Within r²SCAN+U+rVV10, I6NaRb2V in C2/m is found to have an electron mass parallel to the b-axis of 1.4 m_e and a conduction-band effective mass at 5° from the c axis of 26 m_e.

Within r²SCAN with HSE06 band edges, As on Se's site in CuAl3As2Se2 in P-4m2 is found to have a number of unpaired electrons in the 0 charge state of 1 and a number of unpaired electrons in the -1 charge state of 0.00.

Within r²SCAN+U, CsF8Sn2V in P-1 is found to have a ΔE_hull of 55 meV per atom, a theoretical density of 4.40 g/cm^3 and a formation energy with SOC of -2.763 eV per atom.

Within AM05, AgPtSr6 in Amm2 (remark: doubtful: it includes the strain energy of another functional's geometry) is found to have a ΔE_f of -0.27 eV per atom.

Within PET-MAD-S 1.6 (machine-learned potential), HfNi3Pt3Ti in Fmmm (3 GPa) is found to have a mean atomic volume of 13.7 Å³/atom.

Mg7SrZn5 in Imm2 was studied in DFT-r2SCAN, where its absorptive part of the interband relative permittivity at 0.5 eV equals 120, its absorptive part of the interband relative permittivity at 0.75 eV equals 76, its absorptive part of the interband relative permittivity at 1 eV equals 50, its absorptive part of the interband relative permittivity at 1.25 eV equals 53, its absorptive part of the interband relative permittivity at 1.5 eV equals 39 and its absorptive part of the interband relative permittivity at 2 eV equals 19.

Within r²SCAN+rVV10, NbOF3 in Immm is found to have a ΔE_hull of 96 meV per atom, an E_coh of 5.65 eV per atom and a theoretical density of 4.37 g/cm^3.

AgF6Po in Fm-3m was studied in DFT-r2SCAN, where its visible light transmission (VLT) through a 10 nm film equals 98 % and its mean imaginary dielectric constant ε₂ due to interband transitions at wavelengths of 800 to 2500 nm equals 5.2.

Co5Al3 in Cmmm was studied in DFT-r2SCAN, where its bulk modulus equals 190 GPa.

Within DFT-r2SCAN, Ce2O6Pa in P-3m1 is found to have a net spin moment of 0.11 μB/atom.

Within DFT-r2SCAN, PtZn3Zr4 in Pmm2 is found to have a hyperbolic bandwidth of 0.00 eV and a mean imaginary dielectric constant ε₂ due to interband transitions at wavelengths of 800 to 2500 nm of 42.

Within DFT-r2SCAN, CaGaMg2 (100) in Cmcm (outermost layer CaGaMg2, subsurface CaGaMg2) is found to have an isotropic part of the surface stress tensor (positive for tension) of 0.1 N/m.